Computed values

* WRuCuAl$_5$ [P4/mmm, No. 123]: revPBE (remark: doubtful: it includes the strain energy of another functional's geometry) heat of formation -0.3 eV atom⁻¹
* SbGa$_3$P$_4$ [I-42m, No. 121]: DFT-PBEsol heat of formation -0.1 eV atom⁻¹
* ZrTaNb$_2$N$_4$ [P3m1, No. 156]: AM05 (remark: doubtful: it includes the strain energy of another functional's geometry) heat of formation -1.4 eV atom⁻¹
* KLiZnTe$_2$ [I-4m2, No. 119]: DFT-r2SCAN heat of formation -1.0 eV atom⁻¹
* Al$_2$VO$_3$(OH)$_3$ [Pmn2$_1$, No. 31]: r2SCAN+U+rVV10 heat of formation -2.4 eV atom⁻¹
* LiAlH$_4$ [I-4, No. 82]: r2SCAN+rVV10 heat of formation -0.2 eV atom⁻¹; vs experimental value: LiAlH4 (P21/c): formation enthalpy -116.3 kJ/mol (298.15 K)
* CsCaCl$_3$ [Cmcm, No. 63]: r2SCAN+rVV10 heat of formation -2.7 eV atom⁻¹
* Tl$_2$YSbS$_4$ [R-3m, No. 166]: DFT-r2SCAN heat of formation -1.0 eV atom⁻¹
* LaVBN [P4/nmm, No. 129]: DFT-PBEsol heat of formation -0.8 eV atom⁻¹
* Ca$_5$Pd$_3$Sb$_2$ [R-3m, No. 166]: DFT-PBEsol heat of formation -0.7 eV atom⁻¹
* La$_8$Ru$_4$I$_3$ [R-3m, No. 166]: r2SCAN+rVV10 heat of formation -0.7 eV atom⁻¹
* Mn$_2$Cr$_4$SeS$_7$ [R3m, No. 160]: DFT-r2SCAN heat of formation -1.1 eV atom⁻¹